* Ca2GePd6 (C2/m, no. 12): DFT (r2SCAN) volume of the conventional unit cell (Z = 2) 324.0 Å³, volume per atom 18.00 Å³